DFT results

| compound | space group | system | functional | remark | cleavage energy Ecl [J/m^2] |
|---|---|---|---|---|---|
| tetragonal Ni5GaSe2 | No. 139 | free-standing 2D crystal, 2-layer slab | rVV10 | - | 0.5 |
| rhombohedral MnNiSTe | No. 160 | free-standing 2D crystal, 3-layer slab | rVV10 | - | 0.5 |
| monoclinic Sb4S2SeTe3 | No. 8 | free-standing 2D crystal, 1-layer-thick film | PET-OMat-S+D3(BJ) (machine-learned potential) | doubtful | 0.4 |
| rhombohedral SbSeCl | No. 166 | free-standing 2D crystal, 3-layer slab | rVV10 | - | 0.3 |
| trigonal Al2Si2P3Br3 | No. 157 | free-standing 2D crystal, 3-layer slab | r2SCAN+D3(BJ) | - | 0.2 |
| monoclinic W5S7Se3 | No. 8 | free-standing 2D crystal, 1-layer-thick film | PET-OMat-S+D3(BJ) (machine-learned potential) | - | 0.5 |
| monoclinic TaSn2Se6 | No. 12 | free-standing 2D crystal, 2-layer slab | rVV10 | doubtful: the cells may differ in a second way, such as a distortion that only some of them made, so their differences needn't come from the stated change | 0.4 |